DFT results

| formula | space group | functional | result |
|---|---|---|---|
| Sr3P14 | P21/c | r2SCAN | unit cell volume (34 atoms) 810.6 Å³ |
| Li$_4$NCl | R$\bar{3}$m | rev-vdW-DF2 | unit cell volume (hexagonal axes, 18 atoms) 231.9 Å³ |
| Se | C2 | PET-OMAD-S+D3(BJ) (machine-learned potential) | conventional cell volume 134.3 Å³; number of atoms in the cell 6 |
| SnGeTeSe | P1 | PET-OMat-S (machine-learned potential) | unit cell volume 234.1 Å³; number of formula units Z 2 |
| MgSnO$_2$ | P3m1 | SevenNet-0 (machine-learned potential) | volume of the unit cell 62.62 Å³; number of atoms in the cell 4 |
| fcc Al | - | PBEsol | conventional cell volume 64.33 Å³; number of atoms in the cell 4 |
| RuTeS | Pbca | r2SCAN+rVV10 | unit cell volume 447.8 Å³; number of formula units Z 8; volume per atom 18.66 Å³ |
| Ba$_5$P$_3$ | P6$_3$/mcm | PBEsol | volume of the unit cell 550.0 Å³; number of formula units Z 2 |
| Pd$_2$AuInSn | P3m1 | MACE-MPA-0 (machine-learned potential) | conventional cell volume 100.2 Å³; number of atoms in the cell 5 |
| InGa$_2$As$_2$P | Cm | PET-OMAD-S (machine-learned potential) | cell volume 283.6 Å³; number of atoms in the cell 12 |
| Mg$_6$Al$_2$N | Fm$\bar{3}$m | r2SCAN+SOC | unit cell volume 650.3 Å³; number of formula units Z 4 |
| Au$_6$Cu$_5$In | P2/m | PBEsol | cell volume (12 atoms) 180.0 Å³; volume per atom 15.00 Å³ |